First-principles data

Crystal; Symmetry; Functional; Unit cell volume (Z = 4) [Å³]; Volume per atom [Å³]
arsenopyrite-type RuSbTe; P21/c; r2SCAN+rVV10; 264.6; 22.05